According to DFT (r2SCAN), the (10-10) surface of Fe2Co3Ge [P-3m1] (ending in FeCo over FeCo) has a workfunction of 4.28 eV.
According to DFT (r2SCAN), the 121Sb Mössbauer spectrum of SrCu6Sb2 [P4/mmm, tetragonal] has an isomer shift at Sb nuclei (InSb standard) of 0.58 mm/s, a quadrupolar coupling constant at the Sb nucleus of -6.98 mm/s, a principal component of the electric field gradient at the antimony site of 15.9 ×10²¹ V/m² and an EFG asymmetry parameter η at the Sb site of 0.00.
At the DFT (r2SCAN) level, Ni2IrPt [P4/mmm, tetragonal] shows a relative change in magnetic moment per unit volumetric strain, (dM/M)/(dV/V) of 2.78 and a bulk modulus under hydrostatic loading of 251 GPa.
According to r²SCAN+rVV10, SnGeSe3 [P21/c, monoclinic] has an average Bader volume per Sn atom of 26.5 Å3, an average Bader volume per Ge atom of 15.6 Å3 and an average Bader volume per Se atom of 31.8 Å3.
At the r²SCAN+rVV10 level, TaTl3Po4 [I-43m, cubic] (remark: One compound that might be among its lowest competing phases, Ta21Po13 (structure by analogy, space group P6mm, with 136 atoms in its primitive cell), went uncalculated, so the energy above the hull may be too low) shows an energy above the convex hull of 41 meV/atom.
At the r²SCAN shifted to the HSE06 gap level, Y3AlO6 [Cmc21, orthorhombic] shows a direct absorption onset at α = 1 μm⁻¹ of 6.51 eV, a calculated optical absorption onset relative to E_g of 0.43 eV, a direct absorption onset at α = 10 μm⁻¹ of 6.70 eV, an absorption coefficient at 589 nm from direct transitions of 0.00 per μm and an ideal PCE at 0.5 μm absorber thickness (direct transitions only) of 0.0 %.
At the DFT (r2SCAN) level, SrCd2H6 [P-31m, trigonal] shows a heat of formation of -0.02 eV per atom.
At the r²SCAN+rVV10 with HSE06 band edges level, a trigonal MgBr2(0001)/hexagonal ZnO(0001)B junction, coincidence cell 2 shows a valence band offset E_v(MgBr2) − E_v(ZnO) of -2.57 eV and a conduction band offset E_c(MgBr2) − E_c(ZnO) of 0.371 eV.
At the DFT (r2SCAN) level, CaGa2P2 [R-3m, rhombohedral] shows an energy above the convex hull of 0.0 meV/atom, an atomisation energy per atom of 3.72 eV per atom and a ρ of 3.83 g cm⁻³. In experiments on CaGa2P2 (hexagonal, P63/mmc), the density is 3.853 g/cm³ (single crystal, 200 K, X-ray density).
At the DFT (r2SCAN) level, Li2NbF6 [P-31m, trigonal] shows an electron occupation of the 4d subshell per niobium atom of 2.5, an occupied Nb 4d band centre relative to the VBM of -5.63 eV, an electron occupation of the 2p subshell per fluorine atom of 5.6 and an occupied F 2p band centre relative to the VBM of -6.60 eV.
At the DFT (r2SCAN) level, Cu2GeTeSe2 [Imm2, orthorhombic] shows a single-crystal elastic constant C44 of 40.2 GPa, a single-crystal elastic constant C55 of 37.6 GPa and a single-crystal elastic constant C66 of 17.5 GPa.
At the r²SCAN+rVV10 level, a hexagonal Ti2AlC(0001)/orthorhombic CaSO4(001) junction shows a minimum interfacial distance of 1.98 Å and a dipole-induced potential shift at the interface of 2.41 eV.